DFT results

Q: What does r2SCAN give for Ti3Pt2Zn2 [Cmmm]?
A: The occupation n_3d per Ti atom is 3.0, the titanium 3d band centre (filled states only, Fermi level at zero) is -1.87 eV, the occupation n_5d per Pt atom is 8.9, the platinum 5d band centre (filled states only, Fermi level at zero) is -4.07 eV, the occupation n_3d per Zn atom is 9.9 and the zinc 3d band centre (filled states only, Fermi level at zero) is -7.61 eV.

Q: What does r2SCAN give for Lu2S3 [Pnma]?
A: The occupation n_5d per Lu atom is 1.9, the occupation n_4f per Lu atom is 14, the VBM-referenced center of mass of the occupied Lu 4f partial DOS is -4.30 eV, the occupation n_3p per S atom is 4.7 and the VBM-referenced center of mass of the occupied S 3p partial DOS is -2.54 eV.

Q: What does r2SCAN give for orthorhombic SnAl2MgBa [Imm2, #44]?
A: The occupation n_5p per Sn atom is 3.5 and the tin 5p band centre (filled states only, Fermi level at zero) is -2.62 eV.

Q: What does r2SCAN+rVV10 give for rhombohedral C15H21Br3 [R3, #146]?
A: The occupation n_2p per C atom is 3.2, the occupation n_1s per H atom is 0.7, the VBM-referenced center of mass of the occupied H 1s partial DOS is -5.07 eV, the occupation n_4p per Br atom is 5.2 and the VBM-referenced center of mass of the occupied Br 4p partial DOS is -1.68 eV.

Task: estimate the r2SCAN+rVV10 result for rhombohedral BiSnAu2 [R3m, #160].
Answer: occupation n_5d per Au atom 9.6, gold 5d band centre (filled states only, Fermi level at zero) -4.88 eV, occupation n_5s per Sn atom 1.7, tin 5s band centre (filled states only, Fermi level at zero) -7.12 eV, occupation n_5p per Sn atom 2.6 and tin 5p band centre (filled states only, Fermi level at zero) -3.73 eV

Task: estimate the r2SCAN result for tetragonal Sn5Ag3Ba2 [P-4m2, #115].
Answer: occupation n_5p per Sn atom 2.9 and tin 5p band centre (filled states only, Fermi level at zero) -2.89 eV

Task: estimate the r2SCAN+rVV10 result for monoclinic Bi4Mg2Ba3 [C2/m, #12].
Answer: occupation n_5p per Ba atom 6.0, barium 5p band centre (filled states only, Fermi level at zero) -13.80 eV, occupation n_6s per Bi atom 1.8, bismuth 6s band centre (filled states only, Fermi level at zero) -10.26 eV, occupation n_6p per Bi atom 4.6 and bismuth 6p band centre (filled states only, Fermi level at zero) -1.71 eV

Task: estimate the r2SCAN+rVV10 result for triclinic C18H36Cl4N8O6Pt [P-1, #2].
Answer: occupation n_2p per N atom 3.3, VBM-referenced center of mass of the occupied N 2p partial DOS -4.18 eV, occupation n_1s per H atom 0.6, VBM-referenced center of mass of the occupied H 1s partial DOS -4.95 eV, occupation n_5d per Pt atom 7.9 and VBM-referenced center of mass of the occupied Pt 5d partial DOS -3.61 eV

Task: estimate the r2SCAN result for rhombohedral Cs2CeB2O6 [R-3m, #166].
Answer: occupation n_2p per B atom 1.0, VBM-referenced center of mass of the occupied B 2p partial DOS -4.04 eV, occupation n_2p per O atom 4.9 and VBM-referenced center of mass of the occupied O 2p partial DOS -2.49 eV

Task: estimate the r2SCAN result for orthorhombic Au2YGe [Cmcm, #63].
Answer: occupation n_4p per Ge atom 3.3 and germanium 4p band centre (filled states only, Fermi level at zero) -3.40 eV

Task: estimate the r2SCAN result for monoclinic Al3Cu2Sr2 [C2/m, #12].
Answer: occupation n_3d per Cu atom 9.7, copper 3d band centre (filled states only, Fermi level at zero) -3.59 eV, occupation n_3p per Al atom 2.8 and aluminum 3p band centre (filled states only, Fermi level at zero) -2.69 eV

Task: estimate the r2SCAN+U+rVV10 result for triclinic C10H32CoN6O16S2 [P-1, #2].
Answer: occupation n_2p per C atom 2.5, VBM-referenced center of mass of the occupied C 2p partial DOS -5.53 eV, occupation n_2p per O atom 5.0, VBM-referenced center of mass of the occupied O 2p partial DOS -4.06 eV, occupation n_3p per S atom 1.2 and VBM-referenced center of mass of the occupied S 3p partial DOS -6.76 eV

Q: What does r2SCAN+rVV10 give for rhombohedral Bi2ZnK2Rb2 [R-3m, #166]?
A: The occupation n_4p per Rb atom is 6.0, the VBM-referenced center of mass of the occupied Rb 4p partial DOS is -12.04 eV, the occupation n_3p per K atom is 6.0, the VBM-referenced center of mass of the occupied K 3p partial DOS is -14.67 eV, the occupation n_3d per Zn atom is 10 and the VBM-referenced center of mass of the occupied Zn 3d partial DOS is -6.88 eV.

Q: What does r2SCAN+rVV10 give for monoclinic C9H11AlN2 [C2/m, #12]?
A: The occupation n_2p per C atom is 3.0 and the VBM-referenced center of mass of the occupied C 2p partial DOS is -4.42 eV.

Task: estimate the r2SCAN result for ScZn11Ge [C2/m].
Answer: occupation n_3d per Sc atom 2.3, scandium 3d band centre (filled states only, Fermi level at zero) -1.78 eV, occupation n_3d per Zn atom 10, zinc 3d band centre (filled states only, Fermi level at zero) -8.05 eV, occupation n_4s per Ge atom 1.8 and germanium 4s band centre (filled states only, Fermi level at zero) -9.35 eV

Task: estimate the r2SCAN result for monoclinic Ni3Mo4Sc2C3 [C2/c, #15].
Answer: occupation n_2p per C atom 3.2 and carbon 2p band centre (filled states only, Fermi level at zero) -4.84 eV